Simulation summary

| Crystal | Symmetry | Method | net magnetization [μ_B/atom] |
|---|---|---|---|
| ordered Hf0.2Ti0.8Mn | P4/mmm | r²SCAN | 0.72 |